Calculated properties

Calculations on Ni₁₈SiSb₁₇(10-10) [P-62m] with PET-MAD, on structures that it relaxed and DFT didn't (remark: on (10−10), with the saddle 0.15 eV below the gas) yield a H₂ dissociation barrier starting from the gas-phase molecule, with energies and relaxed structures from a machine-learned interatomic potential of 0.00 eV.